## Ti4Cu2N (No. 227)
r2SCAN meta-GGA results
main component Vzz of the EFG tensor at Cu: -0.47 ×10²¹ V/m²
EFG asymmetry parameter η at the Cu site: 0.00
Cu NQCC (absolute value): 2.51 MHz
highest ν_NQR(Cu): 1.25 MHz
main component Vzz of the EFG tensor at N: 0.30 ×10²¹ V/m²
EFG asymmetry parameter η at the N site: 0.00

## Zr6C2NSe3 (No. 12)
r2SCAN meta-GGA results
N_4d(EF) of Zr in states/(eV·Zr atom): 1.01
N_2p(EF) of C in states/(eV·C atom): 0.033
N_2p(EF) of N in states/(eV·N atom): 0.034
N_4p(EF) of Se in states/(eV·Se atom): 0.14

## Na3VO4·3H2O (No. 146), T = 300 K
r2SCAN meta-GGA results
median mean free path (MFP) of heat-conducting phonons: 6.6 nm
median group velocity of heat-carrying phonons: 3.0 km s⁻¹
κ-weighted median phonon relaxation time: 2.0 ps

## AgCrZrS4 (No. 10), T = 300 K
r2SCAN meta-GGA results
lattice thermal conductivity (kL): 1.3 W/m-K
lattice thermal conductivity κl in the absence of isotopic disorder: 1.3 W/m-K
lattice thermal conductivity at a grain size of 100 nm: 1.2 W/m-K
lattice contribution to the thermal diffusivity: 0.70 mm²/s
isochoric volumetric heat capacity: 1.84 MJ/(m³ K)
anharmonic linewidth/frequency (heat-capacity-weighted, %): 5.1

## Be23Si5N22 (Pm), (100) surface
r2SCAN meta-GGA results
E_surf: 1.9 J m-2

## Ti3Ta2Mo3 (No. 71)
r2SCAN meta-GGA results
heat of formation: 0.0 eV atom⁻¹

## AsSe2 (No. 12), positive charge carriers (holes)
HSE06 + SOC results
maximum PF/τ at room temperature: 24 ×10¹⁰ W/(m K² s)
maximum PF/τ at 600 K: 59 ×10¹⁰ W/(m K² s)
maximum PF/τ at 900 K: 90 ×10¹⁰ W/(m K² s)

## C26H10F2N4S2 (No. 2), at 1 GPa
HSE06+D3 results
longest H bond length in the first coordination shell: 1.083 Å
relative change in volume ΔV/V0: -6.817 %

## K2Li3I5 (No. 12), neutral V(Li) (4-fold site), supercell size: 30 atoms
r2SCAN meta-GGA results
average outward displacement of the defect's nearest neighbors: 0.014 Å
largest displacement magnitude among host-lattice atoms: 0.223 Å

## Mg2Sn2As3P (No. 5), As(P), optimal growth conditions for forming the defect
r2SCAN+rVV10 with HSE06 band edges results
midgap formation energy: 0.00 eV

## Sc5Se4S (No. 71)
r2SCAN meta-GGA results
400–700 nm absorption cross section per volume of a sphere in water in the small-particle limit: 41 μm²/μm³
700–1350 nm absorption cross section per volume of a sphere in water in the small-particle limit: 8.9 μm²/μm³

## Y3Fe6CoNi2 (R-3m)
r2SCAN meta-GGA results
average Bader volume per Y atom: 14.8 Å3
average Bader volume per Fe atom: 15.5 Å3
average Bader volume per Co atom: 16.8 Å3
average Bader volume per Ni atom: 15.3 Å3

## TiNbSb (No. 139)
PET-MAD-S 1.6 (machine-learned potential) results
lowest q = 0 optical phonon frequency ν_opt (minus sign if imaginary): 87.76 cm-1

## Mg14HfCu (No. 38)
r2SCAN meta-GGA results
ρ × λ (worst axis): 34.9 ×10⁻¹⁶ Ω m²

## Ba2CoCu2N2 (No. 64)
DFT (PBEsol) results
calculated electronic band gap: 0.0 eV

## ScCoSn (No. 189)
r2SCAN + SOC results
orbital moment of Sc for c-axis magnetisation: -0.001 μ_B

## SmZrF7 (P21/c)
r2SCAN meta-GGA results
heat of formation: -4.2 eV atom⁻¹

## PtNi7 (No. 187)
optB88-vdW results
magnetization M: 0.6 μB/atom

## SnPb2O4 (No. 26)
r2SCAN meta-GGA results
a-axis length: 6.591 Å
b lattice parameter: 8.820 Å
lattice constant c: 8.820 Å
calculated density: 7.736 g cm⁻³
mean NN distance: 2.158 Å

## WNbS4 (No. 187)
GFN1-xTB (tight binding) results
electronic DOS in a window of about ±0.4 eV centered on the Fermi energy: 0.502 states/eV per atom

## Ag2HgGeS4 (I-42m), (001) surface, ending in half a plane of Ag over 2 S, from the bulk band edges
HSE06 hybrid DFT results
E_vac − E_VBM: 5.7 eV

## Ba3(BO3)(PO4) (No. 186)
r2SCAN meta-GGA results
longitudinal piezoelectric e constant maximised over direction: 0.43 C/m2
maximum d33 over all directions: 2.8 pC/N
maximum piezoelectric strain constant in shear: 1.5 pC/N
magnitude of the piezoelectric charge constant under hydrostatic pressure: 4.5 pC/N
longitudinal piezoelectric g constant maximised over direction: 32.1 mV m/N
largest electromechanical coupling k_t²: 1.6 %

## Ba2Bi2Si4O13 (No. 15), T = 600 K
r2SCAN meta-GGA results
median mean free path (MFP) of heat-conducting phonons: 7.0 nm
median group velocity of heat-carrying phonons: 2.0 km s⁻¹
κ-weighted median phonon relaxation time: 3.1 ps

## KAl2O2(PO4) (No. 15)
r2SCAN meta-GGA results
calculated min. direct gap: 5.44 eV

## CaICl2 (No. 2)
r2SCAN+rVV10 results
closest I–I contact distance: 2.67 Å
minimum Ca–Cl interatomic distance: 2.72 Å

## CrTiSbO6 (P42nm)
r2SCAN+U, with HSE06's ε∞ results
highest Γ-point phonon frequency including LO–TO splitting: 812 cm-1
static birefringence: 0.135

## Sb2O3 (Pccn), Fe on Sb's site
r2SCAN with HSE06 band edges results
remark: further charges may be stable
ε(+/0) − Ev: 0.55 eV
Ec − ε(+/0): 2.64 eV
ε(0/−) − Ev: 1.32 eV
Ec − ε(0/−): 1.87 eV
ε(−/2−) − Ev: 2.91 eV

## Zr3NiO (No. 63), +2% (001) biaxial strain, out-of-plane dimension fixed
HISS results
electronic DOS in a window of about ±0.2 eV centered on the Fermi energy: 0.452 states/eV per atom
strain energy per atom: 15.71 meV per atom
direction-averaged in-plane stress σip (positive for tension): 7.615 GPa

## BaSrSn2 (No. 26)
r2SCAN meta-GGA results
remark: metallic, and in good metals electrons carry most of the heat
bulk-to-shear modulus ratio: 1.58
longitudinal wave velocity: 3.46 km s⁻¹
speed of sound (transverse waves): 2.03 km s⁻¹
average sound velocity: 2.25 km s⁻¹
TD: 201 K
κph,min: 0.38 W/m-K

## WMoSn (No. 139), (001) in-plane biaxial strain of -1%
CHGNet 0.3.0 (machine-learned potential) results
remark: doubtful: it relaxed to a cell whose proportions differ from the given one's by over 8%
V/N: 20 Å^3/atom

## Y3CoBi (P21/m)
r2SCAN+rVV10 results
6p orbital population per Bi atom (occupied states): 3.8
mean energy of the filled bismuth 6p states measured from the Fermi level: -3.08 eV

## BaGeTeO6 (No. 188), Al(Ge)
r2SCAN with HSE06 band edges results
remark: further charges may be stable
300 K emission peak width (FWHM) for capture of a CBM electron by the 0 charge state: 0.83 eV